When P-3m1 Ta2C(0001) on P63mc BeO(0001)A is calculated with r²SCAN+rVV10, the smallest cross-interface atomic separation is 2.13 Å and the interfacial dipole is 0.62 eV.
We ran r²SCAN+rVV10 on V (111) deposited on Rb2SnCl6 (111) and found that its smallest cross-interface atomic separation is 2.47 Å and its interfacial dipole is 0.0839 eV.
When P63/mmc Er(10-11) on Cmcm NaAlF4(010) is calculated with r²SCAN+rVV10, the smallest cross-interface atomic separation is 2.44 Å and the interfacial dipole is 1.87 eV.
When Sn (101) deposited on Pd3S (001) is calculated with r²SCAN+rVV10, the smallest cross-interface atomic separation is 2.66 Å.
When PtSi (011) deposited on Ta2O5 (100) is calculated with r²SCAN+rVV10, the smallest cross-interface atomic separation is 1.68 Å and the interfacial dipole is 0.52 eV.
We ran r²SCAN+rVV10 on ZnSe (100) deposited on GaAs (100), fit 2 and found that its smallest cross-interface atomic separation is 2.39 Å and its interfacial dipole is 0.643 eV.
We ran r²SCAN+rVV10 on TaAs (001) deposited on Nb21S8 (100) and found that its smallest cross-interface atomic separation is 2.50 Å.
When PdHg (101) deposited on GeAsSe (001) is calculated with r²SCAN+rVV10, the smallest cross-interface atomic separation is 2.52 Å and the interfacial dipole is 0.27 eV.
We ran r²SCAN+rVV10 on Fm-3m Pt(110) on Pm-3m SrTiO3(110), fit 2 and found that its smallest cross-interface atomic separation is 1.98 Å and its interfacial dipole is 0.770 eV.
We ran r²SCAN+rVV10 on Fm-3m Al(100) on Pa-3 SrN2O6(100) and found that its smallest cross-interface atomic separation is 1.69 Å and its interfacial dipole is -1.21 eV.
When Pt (111) deposited on rhombohedral MoS2 (0001) is calculated with r²SCAN+rVV10, the smallest cross-interface atomic separation is 2.44 Å and the interfacial dipole is 0.76 eV.
We ran r²SCAN+rVV10 on NbRh3 (110) deposited on CaF2 (110) and found that its smallest cross-interface atomic separation is 2.13 Å and its interfacial dipole is 1.91 eV.